Compound	Symmetry	Method	Result
orthorhombic SrH2	-	r²SCAN	electron effective mass 0.64 m₀
Ra2FePuO6	Fm-3m	HSE	calculated lowest direct bandgap 2.79 eV
GdYCu2O2S2	P4mm	r²SCAN	3d orbital population per Cu atom (occupied states) 9.8; occupied Cu 3d band center relative to the valence band maximum -2.11 eV; 2p orbital population per O atom (occupied states) 4.8; occupied O 2p band center relative to the valence band maximum -3.79 eV; 3p orbital population per S atom (occupied states) 4.9; occupied S 3p band center relative to the valence band maximum -3.91 eV
La3YO6	Ia-3	r²SCAN	Y–O nearest-neighbor distance 2.33 Å; La–O nearest-neighbor distance 2.41 Å
Sc3RuZn2	P4/mmm	r²SCAN	spectral reflectance R(λ) at 450 nm 45 %; spectral reflectance R(λ) at 550 nm 48 %; spectral reflectance R(λ) at 633 nm 49 %; spectral reflectance R(λ) at 650 nm 49 %
La6P2TeS3	C2/m	r²SCAN+rVV10	mean atomic volume 27.4 Å^3/atom
SrCaAg3	Cmcm	r²SCAN	C11 41.7 GPa; C12 28.2 GPa; C13 31.0 GPa; C22 70.7 GPa; C23 42.5 GPa; C33 67.5 GPa
YMg2In3	Cmmm	r²SCAN	ΔHf -0.38 eV/atom